Simulation summary

| Formula | Space group | Case | Method | Remark | Enthalpy of formation [eV per atom] |
|---|---|---|---|---|---|
| NaMgP | P4/nmm | - | DFT (r2SCAN) | - | -0.8 |
| Pt9CuGa2 | P4/mmm | - | DFT (r2SCAN) | - | -0.3 |
| MgAl2Se4 | Ima2 | C2 order | WC | doubtful: it includes the strain energy of another functional's geometry | -0.9 |
| Cs3RbPd2H4 | Amm2 | - | DFT (LDA) | - | -0.3 |